Laboratory data

Nb (bcc) | measured | Sommerfeld coefficient 7.53 mJ/(mol K²)
PuGa3 (P63/mmc, hexagonal (DO19), approximate value) | measured | Sommerfeld coefficient 204.8 mJ/(mol K²)
LaNi5 | measured | Sommerfeld coefficient 34.02 mJ/(mol K²)
VC0.88 (Fm-3m, B1 (NaCl type)) | measured | Sommerfeld coefficient 3.16 mJ/(mol K²)
Zr (P63/mmc, hcp) | measured | Sommerfeld coefficient 2.9 mJ/(mol K²)
LaB6 | measured | Sommerfeld coefficient 2.303 mJ/(mol K²)
Rh (cubic) | measured | Sommerfeld coefficient 4.6 mJ/(mol K²)
Pt | measured | Sommerfeld coefficient 6.7 mJ/(mol K²)
Ag (low-temperature linear term, rough value) | measured | Sommerfeld coefficient 0.669 mJ/(mol K²)
Pb (fcc) | measured | Sommerfeld coefficient 3.02 mJ/(mol K²)
V3Ge | measured | Sommerfeld coefficient 30 mJ/(mol K²)
CeB6 (residual value below the Neel temperature) | measured | Sommerfeld coefficient 240.1 mJ/(mol K²)